{"compound": "SrRh2H7", "space_group": "Fd-3m", "method": "DFT (r2SCAN)", "crystallographic density D_x [g/cm3]": 5.78, "cohesion energy [eV per atom]": 3.17, "density of states at the Fermi level [per eV per atom]": 0.05}